Calculated properties

Q: What does r²SCAN give for Ta₃Pd₂ (space group I4/mmm)?
A: The imaginary dielectric function ε2 (interband only) at 3 eV is 21 and the imaginary dielectric function ε2 (interband only) at 5 eV is 13.

Q: What does HSE06 give for Au incorporated on the Ga site in a-Ga₄₀O₆₀ (at.%) (mean over sites) (remark: this method missed its lab check; a learned potential made the glass; often inside a band)?
A: The ε_vert(0→+1) − E_VBM is -0.05 eV, the EC − Et, vertical transition 0 → +1 is 3.79 eV, the ε_vert(0→-1) − E_VBM is 4.30 eV, the EC − Et, vertical transition 0 → -1 is -0.55 eV, the ε_vert(-1→-2) − E_VBM is 4.26 eV and the EC − Et, vertical transition -1 → -2 is -0.51 eV.

Task: estimate the r2SCAN+rVV10 result for antimony-121 Mössbauer spectra of SbXeF₇ (space group P2₁/c).
Answer: Sb Mössbauer isomer shift with respect to InSb 9.75 mm/s, Sb quadrupole interaction eQV_zz -4.02 mm/s, Sb-site Vzz 9.16 ×10²¹ V/m² and Sb quadrupolar asymmetry parameter ηQ 0.14

Task: estimate the r²SCAN result for FeCoB2 (space group Pmn21).
Answer: DOS at EF 0.45 per eV per atom

Task: estimate the r²SCAN result for Y5Sc3Se8 (space group R-3m).
Answer: ⟨q_Bader⟩(Y) 1.69 e, ⟨q_Bader⟩(Sc) 1.56 e and ⟨q_Bader⟩(Se) -1.64 e

Task: estimate the HSE06 result for O vacancy in Mg3TeO6 (space group R3) (site 9b at 0.05 0.37 0.28) (remark: further charges may be stable).
Answer: charge-state transition level (2+/1+) referenced to the VBM 2.39 eV, charge-state transition level (2+/1+) under the CBM 2.65 eV, charge-state transition level (1+/0) referenced to the VBM 2.76 eV and charge-state transition level (1+/0) under the CBM 2.28 eV

Q: What does r²SCAN give for Ba₂Pt₄ZnAs₃ (space group P4̄m2)?
A: The DOS at EF is 0.47 per eV per atom.

Q: What does r²SCAN give for Y₅In₄Al (space group P4/mmm)?
A: The imaginary dielectric function ε2 (interband only) at 0.5 eV is 14, the imaginary dielectric function ε2 (interband only) at 0.75 eV is 19, the imaginary dielectric function ε2 (interband only) at 1 eV is 34, the imaginary dielectric function ε2 (interband only) at 1.25 eV is 41, the imaginary dielectric function ε2 (interband only) at 1.5 eV is 36 and the imaginary dielectric function ε2 (interband only) at 2 eV is 26.

Task: estimate the r²SCAN result for FeB-type HfSi (space group Pnma).
Answer: electron–phonon coupling constant λ 0.14, percentage of the electron-phonon coupling constant λ from the three lowest branches 16 %, SC transition temperature (Tc) 0.00 K, Tc^aniso 0.00 K, γ (with electron-phonon mass enhancement) 0.98 mJ/(K² mol of formula units) and spin-summed density of states at the Fermi energy 0.18 per eV per atom

Q: What does r²SCAN give for Ca₃Ga₂Sn₂ (space group C2/m)?
A: The bare intraband plasma frequency ħω_p is 3.18 eV, the unscreened plasma energy (minimum over polarisation directions) is 2.10 eV, the lowest plasmon energy is 12.46 eV, the solar absorptivity of the opaque material is 51 %, the visible light transmittance of a 10 nm film is 25 % and the width of the photon-energy range with hyperbolic dispersion is 0.33 eV.

Q: What does r2SCAN+rVV10 give for RbAgB₂Br₈ (space group R3̄)?
A: The ΔE_hull is 7 meV atom⁻¹, the cohesive energy is 3.16 eV per atom and the mass density is 4.36 g cm⁻³.

Q: What does r2SCAN+U give for VMoO₂ (space group Pc)?
A: The one-dimensional rms displacement of V atoms at 0 K is 0.039 Å, the one-dimensional rms displacement of Mo atoms at 0 K is 0.037 Å and the one-dimensional rms displacement of O atoms at 0 K is 0.052 Å.